Computed values

According to r2SCAN meta-GGA, MgSi in Cmcm has a bare Drude plasma energy of 5.40 eV, a lowest principal unscreened plasma frequency of 3.91 eV, a lowest plasmon energy of 15.10 eV, a solar absorptance at zero transmittance of 45 %, a VLT (10 nm film) of 19 % and a spectral extent of optical hyperbolicity of 0.26 eV. According to r2SCAN meta-GGA, Pd₆In₂B in Fm3̄m has a bare Drude plasma energy of 4.28 eV, a Q_LSP (−ε′/ε″) at 633 nm of 0.65, a solar absorptance at zero transmittance of 36 %, a VLT (10 nm film) of 28 % and an avg. Im ε_inter for λ from 800 to 2500 nm of 40. According to r2SCAN meta-GGA, MnFeRh₆ in P4/mmm has a bare Drude plasma energy of 5.16 eV, a lowest principal unscreened plasma frequency of 4.85 eV, a lowest plasmon energy of 9.08 eV, a Q_LSP (−ε′/ε″) at 633 nm of 0.72, a solar absorptance at zero transmittance of 23 % and a VLT (10 nm film) of 12 %. At the r2SCAN meta-GGA level, ZrVAs in I4/mmm shows a bare Drude plasma energy of 3.47 eV, a lowest principal unscreened plasma frequency of 3.07 eV, a lowest plasmon energy of 19.40 eV, a solar absorptance at zero transmittance of 44 %, a VLT (10 nm film) of 19 % and a spectral extent of optical hyperbolicity of 0.00 eV.